Calculated properties

formula & space group & case & functional & remark & result & measured \\
\hline
AlAgNiTi & F-43m & - & r²SCAN & - & mean density of states in a window of roughly ±0.2 eV centred on E$_{F}$ 0.527 states/eV per atom; Fermi-surface average of v$_{F}$ 2.353 10⁵ m/s & - \\
AlOsRuZr & F-43m & at the lattice parameters of ZrRuFeAl & GGA-PBEsol & - & mean density of states in a window of roughly ±0.2 eV centred on E$_{F}$ 0.755 states/eV per atom; Fermi-surface average of v$_{F}$ 4.069 10⁵ m/s; polycrystalline shear modulus in the Voigt-Reuss-Hill approximation 111.8 GPa; VRH Young's modulus 296.7 GPa; elastic constant C$_{11}$ 425.9 GPa; elastic constant C$_{12}$ 217.0 GPa & - \\
SnCo$_{3}$Mn$_{2}$ & P-3m1 & - & WC & - & mean density of states in a window of roughly ±0.2 eV centred on E$_{F}$ 0.425 states/eV per atom; spin polarization near the Fermi level 77.04 %; maximum local spin moment 2.990 μ_B & - \\
FeSr$_{2}$O$_{3}$ & Immm & - & GGA-PBEsol & - & mean density of states in a window of roughly ±0.2 eV centred on E$_{F}$ 0.505 states/eV per atom; spin polarization near the Fermi level -81.00 %; maximum local spin moment 2.300 μ_B & FeSr2O3 (phase not stated): ordered moment = 3.1 μB (for Fe) \\
TiCoAl5 & P4/mmm & - & HISS & doubtful: the k-mesh, or the interpolation on it, may be too coarse & mean density of states in a window of roughly ±0.2 eV centred on E$_{F}$ 0.237 states/eV per atom & - \\
Ni$_{5}$Fe$_{2}$Mo & I4/mmm & - & rev-vdW-DF2 & doubtful & mean density of states in a window of roughly ±0.2 eV centred on E$_{F}$ 1.055 states/eV per atom; spin polarization near the Fermi level -53.80 %; maximum local spin moment 2.175 μ_B & - \\
Mg2Cu & P63/mmc & on the lattice of Mg2Pd & r²SCAN & - & mean density of states in a window of roughly ±0.2 eV centred on E$_{F}$ 0.285 states/eV per atom; direction-averaged Drude plasma frequency 7.283 eV; in-plane Drude plasma frequency 7.454 eV; free-carrier plasma energy in the c direction 6.927 eV; ρ$_{0λ}$ averaged over transport directions 10.61 10⁻¹⁶ Ω m²; in-plane ρλ product 10.30 10⁻¹⁶ Ω m² & - \\
Ta2GaC MAX phase & P63/mmc & +2.4% biaxial strain in the (0001) plane & r²SCAN+rVV10 & - & mean density of states in a window of roughly ±0.2 eV centred on E$_{F}$ 0.399 states/eV per atom; strain-induced change in total energy 15.17 meV/atom; mean in-plane stress σ$_{∥}$ (positive = tensile) 6.808 GPa & - \\
TaHfSeTe$_{3}$ & Pm & - & optB86b-vdW & - & mean density of states in a window of roughly ±0.2 eV centred on E$_{F}$ 0.483 states/eV per atom & - \\
Sn$_{2}$Si$_{4}$GeC & Pm & - & HSE & - & mean density of states in a window of roughly ±0.2 eV centred on E$_{F}$ 0.035 states/eV per atom & - \\
GaZn$_{2}$Ti$_{3}$ & P4/mmm & -1.5% isotropic strain within the (001) plane & WC+SOC & - & mean density of states in a window of roughly ±0.2 eV centred on E$_{F}$ 0.973 states/eV per atom & - \\
NiCoV$_{2}$Si$_{2}$ & R-3m & - & r²SCAN & - & mean density of states in a window of roughly ±0.2 eV centred on E$_{F}$ 0.770 states/eV per atom; spin polarization near the Fermi level 10.87 %; maximum local spin moment 0.948 μ_B & - \\
SnCdSe$_{2}$ & P4/mmm & at the lattice parameters of CdPbSe$_{2}$ & DFT-LDA & - & mean density of states in a window of roughly ±0.2 eV centred on E$_{F}$ 0.203 states/eV per atom; Fermi-surface average of v$_{F}$ 7.003 10⁵ m/s & - \\
WNb$_{3}$CN$_{2}$ & Imm2 & - & revTPSS & - & mean density of states in a window of roughly ±0.2 eV centred on E$_{F}$ 0.362 states/eV per atom & - \\
AlSrF$_{6}$ & Fm-3m & under biaxial strain of +3.6% in the (001) plane, other dimensions fixed & OFR2 & - & mean density of states in a window of roughly ±0.2 eV centred on E$_{F}$ 1.745 states/eV per atom; strain-induced change in total energy 18.05 meV/atom; mean in-plane stress σ$_{∥}$ (positive = tensile) 4.091 GPa & - \\
SnMg & Pm-3m & at the lattice parameters of InSn & vdW-DF3-opt2 & - & mean density of states in a window of roughly ±0.2 eV centred on E$_{F}$ 0.516 states/eV per atom & - \\
PbHgAu$_{2}$Te$_{4}$ & I-42m & - & r²SCAN+SOC & - & mean density of states in a window of roughly ±0.2 eV centred on E$_{F}$ 0.323 states/eV per atom & - \\
1T-TiSe$_{2}$ & - & - & HLE17 & - & mean density of states in a window of roughly ±0.2 eV centred on E$_{F}$ 0.247 states/eV per atom; Fermi-surface average of v$_{F}$ 2.600 10⁵ m/s & - \\
SnMnCrO6 & P312 & - & SCAN+rVV10 & - & mean density of states in a window of roughly ±0.2 eV centred on E$_{F}$ 0.331 states/eV per atom; spin polarization near the Fermi level 100 %; maximum local spin moment 2.711 μ_B & - \\
SnGe & P-6m2 & - & r²SCAN+SOC & - & mean density of states in a window of roughly ±0.2 eV centred on E$_{F}$ 0.027 states/eV per atom & - \\
Pt$_{3}$Ca$_{2}$Si & R-3m & - & HSE & - & mean density of states in a window of roughly ±0.2 eV centred on E$_{F}$ 0.271 states/eV per atom; polycrystalline shear modulus in the Voigt-Reuss-Hill approximation 53.34 GPa; VRH Young's modulus 140.9 GPa; elastic constant C$_{11}$ 235.4 GPa; elastic constant C$_{12}$ 79.10 GPa; elastic constant C$_{13}$ 77.84 GPa & - \\
NiTaSi & R-3m & - & r²SCAN & - & mean density of states in a window of roughly ±0.2 eV centred on E$_{F}$ 0.518 states/eV per atom & - \\
BiY$_{2}$O$_{2}$ & I4/mmm & uniaxial [100] strain of +3% & HISS & - & mean density of states in a window of roughly ±0.2 eV centred on E$_{F}$ 0.104 states/eV per atom; uniaxial stress (tension positive) 3.081 GPa & - \\
In$_{2}$NiIr$_{2}$Nb$_{3}$Mg & Amm2 & at the lattice parameters of MgZr$_{3}$Ir$_{2}$NiIn$_{2}$ & rVV10 & - & mean density of states in a window of roughly ±0.2 eV centred on E$_{F}$ 0.739 states/eV per atom & - \\